1. barium nickel palladium germanide (BaNiPdGe$_2$) (#119): r2SCAN meta-GGA electron occupation of the 5p subshell per barium atom 6.0, centroid of the occupied Ba 5p PDOS (E$_F$ = 0) -13.70 eV, electron occupation of the 3d subshell per nickel atom 8.9, centroid of the occupied Ni 3d PDOS (E$_F$ = 0) -1.87 eV, electron occupation of the 4d subshell per palladium atom 9.3, centroid of the occupied Pd 4d PDOS (E$_F$ = 0) -3.85 eV
2. LaGeSi (Imma): r2SCAN meta-GGA electron occupation of the 5d subshell per lanthanum atom 2.2, centroid of the occupied La 5d PDOS (E$_F$ = 0) -2.63 eV, electron occupation of the 4f subshell per lanthanum atom 0.2, centroid of the occupied La 4f PDOS (E$_F$ = 0) -1.52 eV, electron occupation of the 4s subshell per germanium atom 1.3, centroid of the occupied Ge 4s PDOS (E$_F$ = 0) -8.88 eV
3. rocksalt tin(II) selenide: r2SCAN+rVV10 electron occupation of the 5s subshell per tin atom 1.9, centroid of the occupied Sn 5s PDOS (E$_F$ = 0) -6.41 eV, electron occupation of the 5p subshell per tin atom 1.8, electron occupation of the 4p subshell per selenium atom 4.5, centroid of the occupied Se 4p PDOS (E$_F$ = 0) -3.68 eV
4. C$_{10}$H$_8$ClN$_3$O$_4$ (#2): r2SCAN+rVV10 electron occupation of the 2p subshell per nitrogen atom 2.7, N 2p-band center vs. VBM (occupied states) -5.70 eV, electron occupation of the 3p subshell per chlorine atom 5.0, Cl 3p-band center vs. VBM (occupied states) -4.03 eV
5. Ta$_3$TeI$_7$ (#156): r2SCAN+rVV10 electron occupation of the 5p subshell per iodine atom 5.1, I 5p-band center vs. VBM (occupied states) -3.23 eV
6. Zr-Ru-Ga compound Zr$_2$Ru$_3$Ga$_2$ (#12): r2SCAN meta-GGA electron occupation of the 4d subshell per zirconium atom 2.9, centroid of the occupied Zr 4d PDOS (E$_F$ = 0) -2.61 eV, electron occupation of the 4d subshell per ruthenium atom 7.4, centroid of the occupied Ru 4d PDOS (E$_F$ = 0) -2.32 eV, electron occupation of the 4s subshell per gallium atom 1.1, centroid of the occupied Ga 4s PDOS (E$_F$ = 0) -7.21 eV
7. Ce$_2$PtP$_2$O (#12): r2SCAN meta-GGA electron occupation of the 5d subshell per cerium atom 1.8, centroid of the occupied Ce 5d PDOS (E$_F$ = 0) -3.57 eV, electron occupation of the 4f subshell per cerium atom 1.1, centroid of the occupied Ce 4f PDOS (E$_F$ = 0) -0.62 eV, electron occupation of the 5d subshell per platinum atom 8.9, centroid of the occupied Pt 5d PDOS (E$_F$ = 0) -3.82 eV
8. magnesium cadmium uranium oxide (MgCd$_2$UO$_6$) (#14): r2SCAN meta-GGA electron occupation of the 4d subshell per cadmium atom 9.9, Cd 4d-band center vs. VBM (occupied states) -6.75 eV, electron occupation of the 6d subshell per uranium atom 1.8, U 6d-band center vs. VBM (occupied states) -3.61 eV, electron occupation of the 5f subshell per uranium atom 2.5, U 5f-band center vs. VBM (occupied states) -1.94 eV
9. Mo-Al compound Mo$_4$Al (#87): r2SCAN meta-GGA electron occupation of the 4d subshell per molybdenum atom 5.2, centroid of the occupied Mo 4d PDOS (E$_F$ = 0) -2.52 eV, electron occupation of the 3p subshell per aluminum atom 2.2, centroid of the occupied Al 3p PDOS (E$_F$ = 0) -3.06 eV
10. aluminium oxide (Al$_2$O$_3$) (#6): r2SCAN meta-GGA electron occupation of the 3p subshell per aluminum atom 0.7, Al 3p-band center vs. VBM (occupied states) -3.60 eV, electron occupation of the 2p subshell per oxygen atom 5.2, O 2p-band center vs. VBM (occupied states) -2.60 eV
11. La-Zn compound LaZn$_3$ (#63): r2SCAN meta-GGA electron occupation of the 5d subshell per lanthanum atom 3.1, centroid of the occupied La 5d PDOS (E$_F$ = 0) -1.94 eV, electron occupation of the 4f subshell per lanthanum atom 0.2, centroid of the occupied La 4f PDOS (E$_F$ = 0) -1.20 eV, electron occupation of the 3d subshell per zinc atom 10, centroid of the occupied Zn 3d PDOS (E$_F$ = 0) -7.25 eV
12. Cr-Co-Ni compound CrCo$_{14}$Ni (#123): r2SCAN meta-GGA electron occupation of the 3d subshell per chromium atom 5.0, centroid of the occupied Cr 3d PDOS (E$_F$ = 0) -3.03 eV, electron occupation of the 3d subshell per cobalt atom 7.8, centroid of the occupied Co 3d PDOS (E$_F$ = 0) -2.97 eV, electron occupation of the 3d subshell per nickel atom 8.8, centroid of the occupied Ni 3d PDOS (E$_F$ = 0) -2.38 eV
13. Zr-Ru-Bi compound Zr$_2$Ru$_3$Bi$_2$ (#160): r2SCAN meta-GGA electron occupation of the 6p subshell per bismuth atom 3.3, Bi 6p-band center vs. VBM (occupied states) -4.28 eV
14. Mg-In-Ga compound Mg$_5$In$_2$Ga$_5$ (#12): r2SCAN meta-GGA electron occupation of the 5s subshell per indium atom 1.4, centroid of the occupied In 5s PDOS (E$_F$ = 0) -5.34 eV, electron occupation of the 5p subshell per indium atom 2.6, centroid of the occupied In 5p PDOS (E$_F$ = 0) -3.05 eV, electron occupation of the 4s subshell per gallium atom 1.4, centroid of the occupied Ga 4s PDOS (E$_F$ = 0) -5.79 eV
15. CuGeON (Pmc21): r2SCAN meta-GGA electron occupation of the 3d subshell per copper atom 9.7, Cu 3d-band center vs. VBM (occupied states) -2.23 eV, electron occupation of the 4s subshell per germanium atom 0.6, Ge 4s-band center vs. VBM (occupied states) -9.69 eV, electron occupation of the 4p subshell per germanium atom 1.1, Ge 4p-band center vs. VBM (occupied states) -6.52 eV
16. Tl2InCrCl6 (R-3): r2SCAN+U+rVV10 electron occupation of the 3d subshell per chromium atom 4.5, Cr 3d-band center vs. VBM (occupied states) -2.94 eV, electron occupation of the 3p subshell per chlorine atom 5.4, Cl 3p-band center vs. VBM (occupied states) -2.92 eV